Ca3Fe2W2O12 [Pm] was studied in PBE+U, where its total moment μ_tot equals 0.00 μB per formula unit. Ni3Fe [R-3m] was studied in DFT (r2SCAN), where its total moment μ_tot equals 4.84 μB per formula unit. ThTiB4 [Cmmm] was studied in DFT-PBE, where its total moment μ_tot equals 0.00 μB per formula unit. Within r2SCAN+U+rVV10, orthorhombic CuGeO3 is found to have a total moment μ_tot of 0.00 μB per formula unit. Within HSE06+D3, Zn2AlO2N [Cmc21] is found to have a total moment μ_tot of 0.00 μB per formula unit. Ca4GdO(BO3)3 [Cm] was studied in LAK, where its total moment μ_tot equals 7.00 μB per formula unit. Within DFT (r2SCAN), Ba2CaB6O12 [R-3m] is found to have a total moment μ_tot of 0.00 μB per formula unit. NiTaO4 [I41md] was studied in DFT (r2SCAN), where its total moment μ_tot equals 1.00 μB per formula unit. Bi2O2S [P-3m1] was studied in r2SCAN+rVV10, where its total moment μ_tot equals 0.00 μB per formula unit. TaVB3 [Cmcm] was studied in DFT (r2SCAN), where its total moment μ_tot equals 0.00 μB per formula unit. ThGe [Fm-3m] was studied in r2SCAN+rVV10, where its total moment μ_tot equals 0.00 μB per formula unit. BiSeI [Pnma] was studied in optB86b-vdW, where its total moment μ_tot equals 0.00 μB per formula unit.